Computed values

Ce$_2$Nd$_2$O$_7$ (Cmcm, #63) was studied in r²SCAN, where its cell volume (Z = 4) equals 671.0 Å³ and its volume per atom equals 15.25 Å³.
Within r²SCAN, In$_4$N$_2$AsSb (Pmm2, #25) is found to have a unit-cell volume (8 atoms) of 180.5 Å³.
Nb$_5$Ni (P4/mmm, #123) was studied in PBEsol, where its conventional cell volume (Z = 1) equals 98.21 Å³.
Within HSEsol, Si$_2$SnGe (Cc, #9) is found to have a volume of the unit cell of 375.1 Å³ and a number of formula units Z of 4.
Cu$_2$HfO$_3$ (R3c, #161) was studied in r²SCAN, where its conventional cell volume (hexagonal axes, 72 atoms) equals 964.1 Å³ and its volume per atom equals 13.39 Å³.
MgAl$_2$Se$_4$ (R-3m, #166) was studied in rev-vdW-DF2, where its cell volume (hexagonal axes) equals 508.9 Å³ and its number of formula units Z equals 3.
Within mBEEF, IrPtAl$_2$ (Pmmm, #47) is found to have a volume of the unit cell (Z = 1) of 54.24 Å³.
SrLaIr$_2$Ge$_4$ (Amm2, #38) was studied in r²SCAN, where its volume of the unit cell (16 atoms) equals 337.0 Å³ and its volume per atom equals 21.06 Å³.